First-principles data

monoclinic WRb2Cl2F4 (C2/m, #12) was studied in r2SCAN+U, where its T_N equals 1.3 K, its mean-field ordering temperature equals 1.9 K, its Curie-Weiss temperature θ_CW equals -1.3 K, its energy width of the spin-wave spectrum equals 0.63 meV, its fastest spin-wave speed equals 0.39 km/s and its minimum magnon velocity v_min equals 0.16 km/s.
Within r²SCAN, hexagonal Al9Fe2La (P6/mmm, #191) (remark: The state that began with all its spins parallel has lost its moments, and lies 15 meV per spin above this order in r2SCAN, which is far less than parallel spins do in the model. So its spins don't follow the model, and none of these values can be relied on) is found to have a T_N of 279 K, a mean-field ordering temperature of 331 K, a Curie-Weiss temperature θ_CW of -83 K, an energy width of the spin-wave spectrum of 435 meV and a minimum magnon velocity v_min of 120 km/s.
orthorhombic MoMnTeO6 (P21212, #18) was studied in r2SCAN+U+rVV10, where its T_N equals 14 K, its mean-field ordering temperature equals 36 K, its Curie-Weiss temperature θ_CW equals -43 K, its energy width of the spin-wave spectrum equals 3.9 meV, its fastest spin-wave speed equals 1.5 km/s and its minimum magnon velocity v_min equals 0.11 km/s.
cubic Fe2ZrHf (Fm-3m, #225) was studied in r²SCAN, where its T_N equals 321 K, its mean-field ordering temperature equals 420 K, its Curie-Weiss temperature θ_CW equals 212 K and its minimum magnon velocity v_min equals 41 km/s.
tetragonal MnZnBi2O6 (P4mm, #99) was studied in r2SCAN+U, where its T_N equals 9.9 K, its mean-field ordering temperature equals 12 K, its Curie-Weiss temperature θ_CW equals 4.8 K, its energy width of the spin-wave spectrum equals 3.1 meV and its fastest spin-wave speed equals 0.71 km/s.
orthorhombic FeCdTl2F6 (Immm, #71) was studied in r2SCAN+U, where its T_N equals 3.5 K, its mean-field ordering temperature equals 7.6 K, its Curie-Weiss temperature θ_CW equals -19 K, its energy width of the spin-wave spectrum equals 1.8 meV, its fastest spin-wave speed equals 1.2 km/s and its minimum magnon velocity v_min equals 0.27 km/s.
rhombohedral Cr4Se3S3 (R3, #146) was studied in r²SCAN, where its T_N equals 90 K, its mean-field ordering temperature equals 284 K, its Curie-Weiss temperature θ_CW equals 8.1 K, its energy width of the spin-wave spectrum equals 52 meV, its fastest spin-wave speed equals 4.5 km/s and its minimum magnon velocity v_min equals 3.4 km/s.
Within r²SCAN, orthorhombic Al3V4Ta (Pmmm, #47) (remark: The state that began with all its spins parallel has lost its moments, and lies 49 meV per spin above this order in r2SCAN, which is far less than parallel spins do in the model. So its spins don't follow the model, and none of these values can be relied on) is found to have a T_N of 764 K, a mean-field ordering temperature of 1130 K, a Curie-Weiss temperature θ_CW of -890 K, an energy width of the spin-wave spectrum of 575 meV, a fastest spin-wave speed of 130 km/s and a minimum magnon velocity v_min of 85 km/s.